* Li3Au5 (Cmmm): r²SCAN distance to the convex hull 0.0 meV/atom, E_coh 3.19 eV per atom, electronic density of states at the Fermi level N(E_F) 0.23 per eV per atom, unrenormalised electronic heat capacity coefficient 4.32 mJ/(mol K²), crystallographic density D_x 13.32 g/cc, formation energy per atom including spin-orbit coupling -0.458 eV per atom
* ScTi₂Ir₃ (#123): r²SCAN distance to the convex hull 19 meV/atom, E_coh 6.79 eV per atom, electronic density of states at the Fermi level N(E_F) 0.66 per eV per atom, unrenormalised electronic heat capacity coefficient 9.36 mJ/(mol K²), crystallographic density D_x 12.8 g/cc, formation energy per atom including spin-orbit coupling -0.985 eV per atom
* MoCo₂ (#63), at 5 gigapascals: PBEsol+DMFT electronic specific heat coefficient C_el/T 10.035 mJ/(mol K²)
* NaNb3O8 (Pmmn): r²SCAN vibrational contribution to the entropy at 50 K 16 J/(mol K), vibrational contribution to the entropy at 100 K 61 J/(mol K), vibrational contribution to the entropy at 200 K 161 J/(mol K), vibrational contribution to the entropy at 298 K 244 J/(mol K), vibrational contribution to the entropy at 600 K 421 J/(mol K), vibrational contribution to the entropy at 1000 K 566 J/(mol K)
* La₂Pd₃PtP₄ (#115): r²SCAN distance to the convex hull 101 meV/atom, E_coh 5.01 eV per atom, electronic density of states at the Fermi level N(E_F) 0.30 per eV per atom, unrenormalised electronic heat capacity coefficient 7.0 mJ/(mol K²), crystallographic density D_x 8.44 g/cc, formation energy per atom including spin-orbit coupling -1.064 eV per atom
* amorphous Ni40W30B20P10: r²SCAN (remark: a learned potential made the glass) vibrational entropy (300 K) 3.24 k_B per atom, zero-point vibrational energy 48.4 meV/atom
* PrAu₂Si₂ (#139): r²SCAN heat capacity at 50 K and constant volume 51.0 J/(mol K), heat capacity at 100 K and constant volume 82.5 J/(mol K), heat capacity at 200 K and constant volume 108.5 J/(mol K), heat capacity at 298 K and constant volume 116.5 J/(mol K), heat capacity at 600 K and constant volume 122.5 J/(mol K), heat capacity at 1000 K and constant volume 124.0 J/(mol K)
* V₂Ir₃Al (#123): PBEsol+DMFT electronic specific heat coefficient C_el/T 14.274 mJ/(mol K²)
* V₁₂As₇ (#174): r²SCAN distance to the convex hull 44 meV/atom, E_coh 4.56 eV per atom, electronic density of states at the Fermi level N(E_F) 0.49 per eV per atom, unrenormalised electronic heat capacity coefficient 21.8 mJ/(mol K²), crystallographic density D_x 6.89 g/cc
* La4IrAsTe2 (P2/m): r2SCAN+rVV10 distance to the convex hull 34 meV/atom, E_coh 5.65 eV per atom, electronic density of states at the Fermi level N(E_F) 0.57 per eV per atom, unrenormalised electronic heat capacity coefficient 10.80 mJ/(mol K²), crystallographic density D_x 7.17 g/cc, formation energy per atom including spin-orbit coupling -1.566 eV per atom
* KTiTcS₃ (#11): r²SCAN distance to the convex hull 85 meV/atom, E_coh 4.67 eV per atom, electronic density of states at the Fermi level N(E_F) 0.19 per eV per atom, unrenormalised electronic heat capacity coefficient 2.64 mJ/(mol K²), crystallographic density D_x 3.71 g/cc
* Nd₂Tl (#194): r²SCAN distance to the convex hull 9 meV/atom, electronic density of states at the Fermi level N(E_F) 0.82 per eV per atom, unrenormalised electronic heat capacity coefficient 5.82 mJ/(mol K²), crystallographic density D_x 8.79 g/cc, total magnetic moment μ_tot excluding 4f electrons 1.04 μB per formula unit, formation energy per atom including spin-orbit coupling -0.423 eV per atom
* YScIn₆ (#123): r²SCAN distance to the convex hull 2 meV/atom, E_coh 3.28 eV per atom, electronic density of states at the Fermi level N(E_F) 0.49 per eV per atom, unrenormalised electronic heat capacity coefficient 9.12 mJ/(mol K²), crystallographic density D_x 7.22 g/cc
* Sr₄Mg₃ (#139): r²SCAN distance to the convex hull 61 meV/atom, E_coh 1.77 eV per atom, electronic density of states at the Fermi level N(E_F) 0.90 per eV per atom, unrenormalised electronic heat capacity coefficient 14.91 mJ/(mol K²), crystallographic density D_x 2.50 g/cc
* YbGaGe (#194): r²SCAN distance to the convex hull 0.0 meV/atom, E_coh 3.58 eV per atom, electronic density of states at the Fermi level N(E_F) 0.43 per eV per atom, unrenormalised electronic heat capacity coefficient 3.03 mJ/(mol K²), crystallographic density D_x 8.31 g/cc, formation energy per atom including spin-orbit coupling -0.667 eV per atom
* Cd4Te3Se (P-43m): PET-OMAD-S (machine-learned potential) coefficient of linear expansion at 300 K averaged over the three principal axes 3.524 ppm/K, overall Grueneisen parameter (T = 300 K) 0.366, constant-pressure heat capacity at 300 K 194.56 J/(mol K), entropy S at T = 298.15 K 374.08 J/(mol K)
* Pt₅InGa (#123): r²SCAN distance to the convex hull 66 meV/atom, E_coh 5.24 eV per atom, electronic density of states at the Fermi level N(E_F) 0.63 per eV per atom, unrenormalised electronic heat capacity coefficient 10.36 mJ/(mol K²), crystallographic density D_x 16.79 g/cc, formation energy per atom including spin-orbit coupling -0.393 eV per atom
* In2BP3O12 (P63/m): r²SCAN heat capacity at 50 K and constant volume 49 J/(mol K), heat capacity at 100 K and constant volume 117 J/(mol K), heat capacity at 200 K and constant volume 216 J/(mol K), heat capacity at 298 K and constant volume 279 J/(mol K), heat capacity at 600 K and constant volume 378 J/(mol K), heat capacity at 1000 K and constant volume 419 J/(mol K)
* Li3Au4Al (I4/mmm): r²SCAN distance to the convex hull 3 meV/atom, E_coh 3.30 eV per atom, electronic density of states at the Fermi level N(E_F) 0.24 per eV per atom, unrenormalised electronic heat capacity coefficient 4.48 mJ/(mol K²), crystallographic density D_x 11.63 g/cc, formation energy per atom including spin-orbit coupling -0.553 eV per atom
* V₆Ga₇ (#8): r²SCAN distance to the convex hull 93 meV/atom, E_coh 3.89 eV per atom, electronic density of states at the Fermi level N(E_F) 0.49 per eV per atom, unrenormalised electronic heat capacity coefficient 15.1 mJ/(mol K²), crystallographic density D_x 6.96 g/cc
* zircon-type ScVO4 (I41/amd), element: V: harmonic phonons in HSE06 (as a correction to r2SCAN's) HSE06 ratio of the top to the bottom of the first phonon gap (1 if gapless) 1.49, E_ZPE from HSE06 phonons 75.4 meV/atom, phonon entropy at 298 K calculated with the HSE06 hybrid functional 109.8 J/(mol K), harmonic vibrational specific heat C_v at T = 298 K calculated with HSE06 108.6 J/(mol K), average vibrational frequency of V (HSE06) 438 cm-1, average force constant of vanadium (HSE06) 849 N/m
* Cs₄NaCa₃Br₁₂ (#229): r2SCAN+rVV10 distance to the convex hull 52 meV/atom, E_coh 3.47 eV per atom, electronic density of states at the Fermi level N(E_F) 0.74 per eV per atom, unrenormalised electronic heat capacity coefficient 34.6 mJ/(mol K²), crystallographic density D_x 3.77 g/cc
* Cu2P3O9 (Cmcm): r²SCAN distance to the convex hull 60 meV/atom, E_coh 4.95 eV per atom, electronic density of states at the Fermi level N(E_F) 0.32 per eV per atom, unrenormalised electronic heat capacity coefficient 10.5 mJ/(mol K²), crystallographic density D_x 3.50 g/cc
* LaPd3PtB (P6/mmm): r²SCAN distance to the convex hull 34 meV/atom, E_coh 5.39 eV per atom, electronic density of states at the Fermi level N(E_F) 0.28 per eV per atom, unrenormalised electronic heat capacity coefficient 4.02 mJ/(mol K²), crystallographic density D_x 11.11 g/cc, formation energy per atom including spin-orbit coupling -0.695 eV per atom